Calculated properties

HfFeSi2 (Pnma) was studied in DFT-r2SCAN, where its unscreened plasma energy of free electrons equals 2.03 eV, its least unscreened plasma energy over polarisations equals 0.93 eV, its lowest plasmon equals 20.53 eV, its sunlight absorbed by an opaque piece equals 48 %, its daylight through a 10 nm film equals 16 % and its width of hyperbolic range equals 0.00 eV.
Nb14WPd (Cmmm) was studied in DFT-r2SCAN, where its interband ε2 (0.5 eV) equals 126, its interband ε2 (0.75 eV) equals 73, its interband ε2 (1 eV) equals 49, its interband ε2 (1.25 eV) equals 35, its interband ε2 (1.5 eV) equals 28 and its interband ε2 (2 eV) equals 25.
ZrMnFe (Pm) was studied in DFT-r2SCAN, where its states at the Fermi level per eV per atom of its element (Zr 4d) equals 0.60, its states at the Fermi level per eV per atom of its element (Mn 3d) equals 0.51 and its states at the Fermi level per eV per atom of its element (Fe 3d) equals 0.43.
La3ScIr8 (R3m) was studied in DFT-r2SCAN, where its states at Fermi level with spin-orbit coupling equals 0.62 per eV per atom and its cohesive energy with spin-orbit coupling equals 6.31 eV/atom.
SrMnAsO6 (P312) was studied in r2SCAN+U, where its site moments (Mn) equals 2.42 μB and its site moments (O) equals -0.12 μB.
Within DFT-HSE06, Ba7Fe7F34 (C2/m) is found to have a sizes of the largest moments within atomic spheres (Fe) of 4.10 μB and a sizes of the largest moments within atomic spheres (F) of 0.10 μB.
Within PET-OMAD-S (machine-learned potential), AgCuHgZrS4 (I-4) is found to have a bulk modulus of 68 GPa.
LaAgMgAl4 (P4/mmm) (on the lattice of LaAgMgIn4) was studied in HSE12s (remark: without LO-TO splitting), where its highest zone-center phonon frequency equals 216 cm⁻¹.